Computed values

* orthorhombic neodymium ferrite: derived from the RPA on the spins' coupling (on r²SCAN+U's orbitals) RPA stabilization energy of the lowest antiferro- or ferrimagnetic order over FM 191 meV per magnetic atom